First-principles data

According to HSE06@PBE, lanthanum lutetium oxide (LaLuO3) (P3m1) (under 12 GPa pressure) has a theoretical smallest direct gap of 6.500 eV. In the lab, LaLuO3 (perovskite, Pnma) at ambient pressure shows an optical gap of 5.6 eV. At the r2SCAN meta-GGA level, Ag6Au5Ga intermetallic (Immm) shows an interband ε2 (3 eV) of 4.6 and an interband ε2 (5 eV) of 4.3. At the r²SCAN+rVV10 level, Cs2La2CeSe6 (C2/m) shows an electron density of states mass of 32 m_e, an effective density of conduction states at 300 K of 4.5e+21 per cm³, a distance to the next conduction band of 0.14 eV, a hole mass of 1.9 m_e, a hole density of states mass of 3.3 m_e and an effective density of valence states at 300 K of 1.5e+20 per cm³. According to HSE06 hybrid DFT, Zn3SeS2 (Cc) has a net moment of 0.00 μB/atom. At the r²SCAN+rVV10 level, chromium molybdenum sulfide (CrMoS4) (P-6m2) shows a mean phonon frequency (Cr) of 273 cm-1, a mean phonon frequency (Mo) of 249 cm-1 and a mean phonon frequency (S) of 301 cm-1. According to r2SCAN meta-GGA, rubidium copper palladium fluoride (RbCuPdF5) (Imma) has a density of 4.69 g/cm³. At the DFT-LDA level, potassium lanthanum tin oxide (KLaSn2O6) (Imm2) shows a theoretical smallest direct gap of 1.983 eV. According to r²SCAN with spin–orbit coupling, ordered Ba0.5Sr0.5As (P-62m) (remark: The undoped crystal's own electrons and holes change the coefficient by 10 μV/K or more up to 10¹⁸ per cm³ at 600 K and up to 10¹⁹ at 900 K, and the second set's often at heavier doping and lower temperature too. Those values, of which some even have their sign reversed, hang on the gap, and on giving electrons and holes the same relaxation time. r2SCAN usually makes a gap too narrow. HSE06 gives these bands a gap of 0.82 eV) has a undoped Seebeck coefficient (a, 300 K) of 148 μV/K, a undoped Seebeck coefficient (a, 600 K) of 188 μV/K, a undoped Seebeck coefficient (a, 900 K) of 169 μV/K, a undoped Seebeck coefficient (c, 300 K) of -619 μV/K, a undoped Seebeck coefficient (c, 600 K) of -446 μV/K and a undoped Seebeck coefficient (c, 900 K) of -390 μV/K. At the r²SCAN+rVV10 level, C2H10K4N2OPbSe4 (P-1) shows a mean Bader basin volume (K) of 22.1 Å³, a mean Bader basin volume (Pb) of 25.0 Å³, a mean Bader basin volume (C) of 7.8 Å³, a mean Bader basin volume (O) of 20.4 Å³, a mean Bader basin volume (N) of 15.3 Å³ and a mean Bader basin volume (H) of 5.0 Å³. According to r2SCAN meta-GGA, Tm on Ga2AsP(001) has an interface energy of -3.86 J/m². At the r²SCAN+rVV10 level, CeCsSiSe4 (P212121) shows a volume of 30.9 Å³/atom. At the r2SCAN meta-GGA level, WGaLiTeO8 (P2) shows a net moment of 0.00 μB/atom. According to r2SCAN meta-GGA, gallium substituting for zinc paired with tin substituting for zinc (Ga_Zn–Sn_Zn) in wurtzite ZnO has a metastable transition level above valence band (+3/+2) of 1.00 eV and a metastable transition level above valence band (+2/+1) of 1.04 eV. According to r²SCAN shifted to the HSE06 gap, cesium bismuth fluoride (CsBiF4) (Cmcm) has a refractive index at 589 nm (along a) of 1.61, a refractive index at 589 nm (along b) of 1.59 and a refractive index at 589 nm (along c) of 1.60. According to r2SCAN meta-GGA, MgGeO3 ilmenite has an electronic permittivity of 3.38, an ionic permittivity of 6.83, a refractive index of 1.84, a birefringence of 0.081, a reflectance below the gap of 0.087 and an electronic polarisability of 5.12 Å³ per formula unit. In the lab, MgGeO3 (phase not stated) shows a refractive index of 1.741 (at 589 nm, least principal value). At the r2SCAN meta-GGA level, barium iridium gallium phosphide (BaIr2GaP) (I4mm) shows an electrons per atom (filled shells, Ba 5p) of 6.0, a band centre from the Fermi level (filled shells, Ba 5p) of -13.85 eV, an electrons per atom (filled shells, Ir 5d) of 8.0, a band centre from the Fermi level (filled shells, Ir 5d) of -3.25 eV, an electrons per atom (filled shells, Ga 4s) of 1.5 and a band centre from the Fermi level (filled shells, Ga 4s) of -6.55 eV. At the r²SCAN+rVV10 with HSE06 band edges level, aluminum on the copper site (Al_Cu) in copper aluminum telluride (CuAlTe2) (I-42d) (in the growth environment that most promotes this defect) (remark: further charges may be stable) shows a formation energy with Fermi level at valence band top (charge -4) of 11.04 eV. At the r²SCAN+rVV10 level, C15H14CuIN6O2 (P-1) shows an energy above hull of 370 meV/atom, a cohesive energy of 4.80 eV/atom, a density of 2.03 g/cm³ and a formation energy with spin-orbit coupling of 0.032 eV/atom. At the r²SCAN+rVV10 with HSE06 band edges level, a rhombohedral antimony(0001) contact on hexagonal silicon nitride (10-10) (remark: this method failed a lab check: a barrier's change between two metals on one substrate) shows an electron barrier of 3.65 eV and a hole barrier of 2.14 eV. At the HSE06+BSE level, Sc2SiGeO7 (Cm) (under biaxial strain of -1.5% in the (001) plane) shows a binding energy of the lowest direct exciton of 1.118 eV, an energy of the lowest bright exciton of 5.578 eV and a refractive index at 589 nm with excitons of 1.911. At the r²SCAN shifted to the HSE06 gap level, calcium indium niobium oxide (Ca10InNb5O24) (P1) shows a refractive index at long wavelengths of 2.03, an electronic permittivity of 4.12, a refractive index at 589 nm of 2.08, a birefringence at long wavelengths of 0.026, a birefringence at 589 nm of 0.028 and a Abbe number of 30. According to r²SCAN+rVV10 with HSE06 band edges, arsenic substituting for germanium (As_Ge) in Cs2GeCl6 (Fm-3m) (in the growth environment that most promotes this defect) has a formation energy with Fermi level at valence band top (charge +1) of -0.53 eV, a formation energy with Fermi level at valence band top (charge 0) of 0.73 eV and a formation energy with Fermi level at valence band top (charge -1) of 2.96 eV. According to r²SCAN with HSE06 band edges, C on P's site in PdP2 (C2/c) (in the growth that favours it most) has a formation energy with Fermi level in mid gap of 2.58 eV. According to r2SCAN meta-GGA, silver lead neptunium oxide (AgPb2NpO8) (C2/m) has a volume of 14.4 Å³/atom. According to HSE06 hybrid DFT, a random alloy of CaV0.25Sc1.75O4 (P21/c) has a theoretical band gap of 3.01 eV. At the r2SCAN meta-GGA level, Pd6AuSn intermetallic (P4/mmm) shows a reflectance (450 nm) of 54 %, a reflectance (550 nm) of 59 %, a reflectance (633 nm) of 60 % and a reflectance (650 nm) of 61 %. According to r2SCAN meta-GGA, CaH4As2O8 (P-1) has a field gradient Vzz (Ca) of -2.56 ×10²¹ V/m², a field gradient's asymmetry (Ca) of 0.43, a quadrupole coupling size (Ca) of 2.53 MHz and a highest NQR line (Ca) of 0.532 MHz. According to r2SCAN meta-GGA, PdPt9Cu2 (P4/mmm) has a colour CIELAB (L*) of 89, a colour CIELAB (a*) of -1, a colour CIELAB (b*) of 4 and a colour CIELAB (C*) of 4. According to HSE06 hybrid DFT, hydrogen at an interstitial site (H_i) in chalcopyrite GaAs0.5P0.5 (I-42d) has a transition level above valence band (+1/-1) of 1.14 eV and a transition level below conduction band (+1/-1) of 0.91 eV. At the DFT (PBEsol) level, the (110) surface of K2LiInAs2 (Cmce) (9.9 Å film) shows a surface energy of 0.50 J/m2. At the DFT (PBEsol) level, Ca4PSbBr2 (P2/m) (remark: doubtful) shows a mean electronic relative permittivity of 6.604 and a long-wavelength refractive index (mean over directions) of 2.570. At the r2SCAN meta-GGA level, Be4Fe8Re2WSi (P4/mmm) shows a bulk modulus of 161 GPa.